DFT results

According to r2SCAN+rVV10, monolayer WS2 on Tl(10-10) has a shift of the vacuum level caused by the 2D overlayer of 0.520 eV.